compound; space group; functional; heat capacity C_v at 50 K [J/(mol K)]; heat capacity C_v at 100 K [J/(mol K)]; heat capacity C_v at 200 K [J/(mol K)]; heat capacity C_v at 298 K [J/(mol K)]; heat capacity C_v at 600 K [J/(mol K)]; heat capacity C_v at 1000 K [J/(mol K)]
RbMgScBr6 (rubidium magnesium scandium bromide); P-31c; r2SCAN+rVV10; 110.7; 170.1; 207.0; 216.0; 222.3; 224.1